r2SCAN+SOC gives conduction electrons in cubic Lu2Ta2O7 in Fd-3m (remark: The undoped crystal's own electrons and holes change the coefficient by 10 μV/K or more up to 10²¹ per cm³ at 300 K, up to 10²¹ at 600 K and up to 10²¹ at 900 K, and the second set's often at heavier doping and lower temperature too. Those values, of which some even have their sign reversed, hang on the overlap, and on giving electrons and holes the same relaxation time. r2SCAN can close a real gap. HSE06 gives these bands no gap) a 900 K Seebeck coefficient when doped to 1e+18 carriers per cubic centimeter of 15 μV/K, a 900 K Seebeck coefficient when doped to 1e+19 carriers per cubic centimeter of 15 μV/K, a 900 K Seebeck coefficient when doped to 1e+20 carriers per cubic centimeter of 12 μV/K and a 900 K Seebeck coefficient when doped to 1e+21 carriers per cubic centimeter of -15 μV/K.
r2SCAN meta-GGA gives tetragonal Mn2Pt3Al in P4mm (in the Mn2Au3Al lattice) an average DOS within approximately ±0.2 eV of the Fermi level of 0.490 states/eV per atom, a spin polarization around the Fermi energy of -28.77 % and a largest local spin magnetic moment μ_spin of 4.146 μB.
r2SCAN meta-GGA gives monoclinic Pd6Au2Zn in C2/m an average interband contribution to Im(ε) in the 800–2500 nm range of 48.
HSE06 hybrid DFT predicts that monoclinic beryllium orthovanadate (Be3V2O8) in C2 (temperature: 300) has a κL along the highest-κL direction (BTE, HSE06, 300 K) of 21.84 W m-1 K-1, a κL,avg (300 K, isotopically pure, BTE, HSE06) of 20.05 W m-1 K-1, a four-phonon scattering fraction for heat-carrying phonons at 300 K (BTE, HSE06) of 3.3 %, a thermal-conductivity-weighted median phonon mean free path at 300 K from HSE06 BTE calculations of 77.6 nm, an aa component of the lattice thermal conductivity tensor at 300 K (phonon Boltzmann equation, DFT-HSE06) of 19.42 W m-1 K-1 and a κ_lat along the b axis at 300 K from the phonon Boltzmann equation in HSE06 of 20.29 W m-1 K-1.
r2SCAN+U gives CuCr2O4 in I41/amd (at 300 K) a median free path of the heat carriers of 20 nm, a κ-weighted median phonon speed of 3.7 km/s and a median lifetime of heat-carrying phonons of 5.4 ps.
r2SCAN meta-GGA gives tetragonal La4MgAg5 in P4/mmm a volume of 25.9 Å³/atom.
PET-OMat-S (machine-learned potential) predicts that TiCr2Te2S4 in Cm (remark: doubtful: it includes the strain energy of another functional's geometry) has a formation energy from the elements of -0.68 eV atom⁻¹.
r2SCAN+SOC gives orthorhombic Hg2CdTe2S in Cmc21 (remark: The undoped crystal's own electrons and holes change the coefficient by 10 μV/K or more up to 10¹⁸ per cm³ at 300 K, up to 10¹⁹ at 600 K and up to 10²⁰ at 900 K, and the second set's often at heavier doping and lower temperature too. Those values, of which some even have their sign reversed, hang on the gap, and on giving electrons and holes the same relaxation time. r2SCAN usually makes a gap too narrow. HSE06 gives these bands a gap of 0.47 eV) a relaxation-time-normalized electrical conductivity of the undoped crystal parallel to the a axis at 300 K of 0.16 ×10¹⁸ per Ω m s, a relaxation-time-normalized electrical conductivity of the undoped crystal parallel to the a axis at 600 K of 0.79 ×10¹⁸ per Ω m s, a relaxation-time-normalized electrical conductivity of the undoped crystal parallel to the a axis at 900 K of 1.7 ×10¹⁸ per Ω m s, an undoped conductivity σ along lattice vector b divided by scattering time τ at 300 K of 0.14 ×10¹⁸ per Ω m s, an undoped conductivity σ along lattice vector b divided by scattering time τ at 600 K of 0.70 ×10¹⁸ per Ω m s and an undoped conductivity σ along lattice vector b divided by scattering time τ at 900 K of 1.5 ×10¹⁸ per Ω m s.
r2SCAN meta-GGA gives hexagonal Mn4InGaC2 in P-6m2 (remark: metallic, and in good metals electrons carry most of the heat) a Pugh's ratio B/G of 1.67, a speed of sound (longitudinal) of 6.00 km/s, a vt of 3.46 km/s, an average sound velocity of 3.84 km/s, a Debye temperature (ΘD) of 498 K and an amorphous limit of the lattice thermal conductivity of 1.4 W m-1 K-1.
DD-RSH-CAM gives 4H-silicon carbide ((0001) biaxial strain, ε = -1.2%) a calculated electronic band gap of 3.29 eV. Experimentally, unstrained SiC (4H, P63mc) has a band gap of 3.2 eV (298 K).
r2SCAN meta-GGA predicts that orthorhombic YScPd in Pnma has a CIE L* of 75, a colour parameter a* of 2, a CIE b* of 7 and a chroma in the CIE L*a*b* colour space of 7.
r2SCAN meta-GGA gives rhombohedral LiSr3Be3(BO3)3F4 in R3m (calculated at 300 K) a lattice thermal conductivity of 1.8 W m-1 K-1, an isotopically pure lattice thermal conductivity of 1.8 W m-1 K-1, a lattice thermal conductivity κL for 100 nm grains of 1.6 W m-1 K-1, a thermal diffusivity α (lattice only) of 0.75 mm²/s, a volumetric specific heat at constant volume of 2.36 MJ/(m³ K) and a Cv-weighted anharmonic phonon linewidth as % of frequency of 2.8.